Calculated properties

[DFT-r2SCAN] Pt2Cu3 (R-3m): volume of the conventional unit cell (hexagonal axes) = 199.3 Å³, number of atoms in the cell = 15
[vdW-DF-C09] trigonal GePtS₂Te₂ (P-3m1): volume of the conventional unit cell (6 atoms) = 129.9 Å³, volume per atom = 21.66 Å³
[DFT-PBE] rhombohedral NiRhF₆ (R-3): volume of the conventional unit cell (hexagonal axes, Z = 3) = 301.0 Å³, volume per atom = 12.54 Å³
[r²SCAN+rVV10] rhombohedral GdPuSe₂ (R-3m): volume of the conventional unit cell (hexagonal axes, 12 atoms) = 297.2 Å³
[DFT-r2SCAN] monoclinic MgAg₄Al₃ (C2/m): volume of the conventional unit cell = 269.6 Å³, number of atoms in the cell = 16, volume per atom = 16.85 Å³
[DFT-r2SCAN] orthorhombic V₂MoO₈ (Cmm2): volume of the conventional unit cell = 286.0 Å³, number of formula units Z = 2
[SevenNet-0 (machine-learned potential)] cubic ZrPdAuTl (F-43m): volume of the conventional unit cell (16 atoms) = 315.2 Å³
[DFT-r2SCAN] La4AuGeN (Cmcm): volume of the conventional unit cell (28 atoms) = 774.5 Å³, volume per atom = 27.66 Å³